compound	functional	remark	hole barrier [eV]
BaOs/amorphous HfO2 gate stack	r²SCAN with HSE06 band edges	a learned potential made the glass; doubtful	4.505